Calculated properties

| crystal | space group | system | functional | (0/1+) level relative to the valence band maximum [eV] | (0/1+) level's depth below the conduction band minimum [eV] |
|---|---|---|---|---|---|
| SrCa2BiN | No. 123 | La substitutional on Sr (LaSr) | HSE06 | 0.83 | 0.00 |